Calculated properties

* Nb₂O₅ (space group I4/mmm, No. 139): MACE-MPA-0 (machine-learned potential) unit cell volume 272.2 Å³, number of formula units Z 2
* CuNi₃O₄ (space group Cmmm, No. 65): r²SCAN+U+rVV10 unit cell volume (Z = 2) 146.9 Å³